Calculated properties

Q: What does r2SCAN+rVV10 give for amorphous O9Si91 (mass density 2.335 g cm⁻³) (remark: a learned potential made the glass)?
A: The vibrational entropy at 300 K is 2.42 k_B per atom and the zero-point energy is 63.1 meV/atom.